DFT results

According to r2SCAN+rVV10, Cs4Sm3TmSe8 (space group R-3m) has a formation energy from the elements of -2.03 eV/atom.